{"compound": "CuMgSe3Y", "space_group": "P2_1/m, monoclinic", "method": "r2SCAN shifted to the HSE06 gap", "theoretical absorption onset energy minus bandgap [eV]": 0.53, "photon energy at which the direct absorption coefficient reaches 10 μm⁻¹ [eV]": 3.21, "direct absorption coefficient at 589 nm [per μm]": 1.0, "photovoltaic efficiency limit of a 0.5 μm film from direct optical transitions [%]": 20.9}
{"compound": "Cs2KNbPo4", "space_group": "I-42m", "method": "r2SCAN+rVV10", "enthalpy of formation [eV per atom]": -0.74}
{"compound": "kalistrontite (potassium strontium sulfate)", "method": "r2SCAN meta-GGA", "electron density-of-states effective mass [m0]": 0.51, "electron effective density of states (Nc) at 300 K [cm^-3]": 9.1e+18, "energy separation between the two lowest conduction bands [eV]": 0.78, "m_h* [m0]": 7.5, "hole DOS effective mass [m0]": 9.0, "VB effective density of states at 300 K [cm^-3]": 6.8e+20}
{"compound": "K3LiO7P2", "space_group": "C222_1, orthorhombic", "method": "r2SCAN meta-GGA", "remark": "signs depend on the cell's orientation", "second-order non-linear optical coefficient d14 [pm/V]": 0.04}
{"compound": "AgCl6Sn2Tl", "space_group": "P1, triclinic", "method": "r2SCAN+rVV10", "electron effective mass at 2° from [110] [m0]": 0.58, "electron effective mass at 18° from [1−11] [m0]": 0.88, "electron effective mass at 19° from [10−1] [m0]": 2.0}
{"compound": "AsBr3Cd2Cs2", "space_group": "P-4m2, tetragonal", "method": "r2SCAN+rVV10", "volume [Å^3/atom]": 35.0}
{"compound": "AgF8Na2Ru", "space_group": "Cmmm, orthorhombic", "method": "r2SCAN meta-GGA", "first-neighbor distance r(Ru–F) [Å]": 1.89, "first-neighbor distance r(Ag–F) [Å]": 2.03, "first-neighbor distance r(Na–F) [Å]": 2.21}
{"compound": "N5Sc2TaZr", "space_group": "Pbam, orthorhombic", "method": "r2SCAN meta-GGA", "density ρ [g/cm3]": 6.89, "energy above the lowest-energy combination of other phases [meV per atom]": 48, "E_coh [eV per atom]": 6.84}
{"compound": "PbSr3Te4", "space_group": "Pmmm, orthorhombic", "method": "r2SCAN meta-GGA", "average high-frequency dielectric constant": 7.378, "orientationally averaged refractive index in the long-wavelength limit": 2.716}
{"compound": "HfTa2Fe9", "space_group": "R-3m", "method": "r2SCAN meta-GGA", "enthalpy of formation [eV per atom]": -0.07}
{"compound": "hexagonal Mo2GaC(10-10) on top of zinc-blende ZnTe(110)", "method": "r2SCAN+rVV10", "remark": "this method failed a lab check: work of separation", "work per unit area to separate the interface into two free surfaces [J m⁻²]": 0.650}
{"compound": "V5Te4", "space_group": "C2/m", "system": "(20-1) surface, ending in Te over V", "method": "r2SCAN meta-GGA", "perpendicular relaxation of the outermost tellurium atoms away from the slab's central plane [Å]": 0.06}
{"compound": "strontium carbonate", "space_group": "R3m, rhombohedral", "system": "-1.5% (11-20) biaxial strain", "method": "MS0", "theoretical E_g [eV]": 5.22}
{"compound": "CaN6", "space_group": "Fddd, orthorhombic", "experiment": "formation enthalpy 14 kJ/mol (orthorhombic)", "method": "SevenNet-l3i5 (machine-learned potential)", "enthalpy of formation [eV per atom]": -0.22}
{"compound": "Cd2OS", "space_group": "Pna2_1, orthorhombic", "method": "r2SCAN+U", "theoretical direct band gap [eV]": 0.92}
{"compound": "Li4Ba", "space_group": "P63/mmc", "method": "r2SCAN meta-GGA", "D(E_F) [per eV per atom]": 0.62}
{"compound": "FeRh2Sn", "space_group": "I4/mmm, tetragonal", "method": "HSE06 hybrid DFT", "enthalpy of formation [eV per atom]": -0.65}
{"compound": "Ag2La5Sn", "space_group": "I4/mcm, tetragonal", "method": "r2SCAN meta-GGA", "PDOS(E_F) of lanthanum 5d orbitals per eV per atom of La": 1.21, "PDOS(E_F) of lanthanum 4f orbitals per eV per atom of La": 0.11, "PDOS(E_F) of silver 4d orbitals per eV per atom of Ag": 0.068, "PDOS(E_F) of tin 5s orbitals per eV per atom of Sn": 0.036, "PDOS(E_F) of tin 5p orbitals per eV per atom of Sn": 0.25}
{"compound": "MgPd4", "space_group": "Cmmm, orthorhombic", "method": "r2SCAN meta-GGA", "enthalpy of formation [eV per atom]": -0.39}
{"compound": "ordered In0.6Al0.2Ga0.2P0.4As0.6", "space_group": "Pm, monoclinic", "method": "DFT-LDA", "remark": "doubtful: it includes the strain energy of another functional's geometry", "In3Ga2P2As3–In3Al2P2As3 mixing energy (R3m endmembers as reference) [meV per atom]": 1.084}
{"compound": "GeO9Rb2Si3", "space_group": "P6_3/m, hexagonal", "method": "r2SCAN meta-GGA", "formation energy relative to the convex hull [meV per atom]": 0.0, "E_coh [eV per atom]": 5.65, "density ρ [g/cm3]": 3.98}
{"compound": "AlFe2Sb", "space_group": "R-3m, rhombohedral", "method": "r2SCAN+rVV10", "density ρ [g/cm3]": 6.41, "energy above the lowest-energy combination of other phases [meV per atom]": 45, "E_coh [eV per atom]": 4.22, "Fermi-level density of states [per eV per atom]": 0.37}
{"compound": "O11Zr18", "space_group": "Cmc2_1, orthorhombic", "system": "spin polarisation off", "method": "r2SCAN meta-GGA", "density ρ [g/cm3]": 6.82, "E_coh [eV per atom]": 6.82, "Fermi-level density of states [per eV per atom]": 0.339}
{"compound": "LuOBr", "space_group": "P4/nmm", "system": "holes", "method": "r2SCAN + spin-orbit coupling", "Seebeck coefficient at 900 K and a carrier concentration of 1e+18 cm⁻³ [uV/K]": 764, "Seebeck coefficient at 900 K and a carrier concentration of 1e+19 cm⁻³ [uV/K]": 566, "Seebeck coefficient at 900 K and a carrier concentration of 1e+20 cm⁻³ [uV/K]": 370, "Seebeck coefficient at 900 K and a carrier concentration of 1e+21 cm⁻³ [uV/K]": 192}